Calculated properties

Formula	Space group	Method	S<sub>vib</sub>(50 K) [J/(mol K)]	S<sub>vib</sub>(100 K) [J/(mol K)]	S<sub>vib</sub>(200 K) [J/(mol K)]	S<sub>vib</sub>(298 K) [J/(mol K)]	S<sub>vib</sub>(600 K) [J/(mol K)]	S<sub>vib</sub>(1000 K) [J/(mol K)]
Y<sub>3</sub>Zn<sub>11</sub>	No. 71	r2SCAN meta-GGA	60	193	396	528	766	944